Computed values

Crystal; Symmetry; Case; Method; Difference in reflectivity between polarization directions at a wavelength of 633 nm [points]; Volume-normalized absorption cross-section of a small spherical particle in water, averaged over λ = 400–700 nm [μm² per μm³]; Volume-normalized absorption cross-section of a small spherical particle in water, averaged over λ = 700–1350 nm [μm² per μm³]; Average interband ε2 from 800 to 2500 nm
La4Ti2W7O27; Cmmm; wavelength: 633, thickness: 10; r2SCAN; 21; 17.7; 35.4; 11.7